Computed values

Calculations on tin-119 Mössbauer spectra of SrSn2GeBr8 (space group P2/m, No. 10) with r2SCAN+rVV10 yield a δ(Sn) relative to CaSnO3 or SnO2 of 4.22 mm/s, a ΔEQ(Sn) of 0.12 mm/s, a main component Vzz of the EFG tensor at Sn of -1.43 ×10²¹ V/m² and a η of the EFG at Sn of 0.36.
Calculations on MgPtZn (space group Cmcm, No. 63) with r2SCAN yield a number of electrons in occupied 5d states per Pt atom of 9.5, a barycentre of the filled part of the Pt 5d band referenced to the Fermi energy of -3.35 eV, a number of electrons in occupied 3d states per Zn atom of 10 and a barycentre of the filled part of the Zn 3d band referenced to the Fermi energy of -7.59 eV.
Calculations on the IrRhCoAl3 (110) surface (space group P4mm, No. 99) (film thickness 6.2 Å) with PBEsol (remark: doubtful) yield a magnetic moment per atom of 0.1 μB per atom.
With r2SCAN, we obtain for GaZrSbO6 (space group P42nm, No. 102) (at 600 kelvin) a wavenumber below which modes carry 50% of the heat in a polycrystal with 100 nm grains of 98 cm-1 and a wavenumber below which modes carry 90% of the heat in a polycrystal with 100 nm grains of 264 cm-1.
Calculations on C8H18ClLiN2O4 (space group Fdd2, No. 43) with r2SCAN+rVV10 yield an electron effective mass along c of 3.7 m₀, a conduction-band effective mass along b of 4.6 m₀ and an electron m* (∥ a) of 5.0 m₀.
Calculations on BaMn(BO3)2 (space group R-3) with r2SCAN+U yield a root-mean-square displacement of Ba along one axis at 0 K of 0.038 Å, a root-mean-square displacement of Mn along one axis at 0 K of 0.036 Å, a root-mean-square displacement of B along one axis at 0 K of 0.052 Å and a root-mean-square displacement of O along one axis at 0 K of 0.057 Å.
With r2SCAN, we obtain for CeAg2Sc2S6 (space group C2/m) an effective electron mass along c* of 23 m₀.
With MACE-MPA-0 (machine-learned potential), we obtain for ordered Mg0.25Cd0.25Hg0.25Zn0.25Se (space group Pm, No. 6) a lowest Γ-point phonon frequency excluding acoustic modes (imaginary reported as negative) of 27.79 cm-1.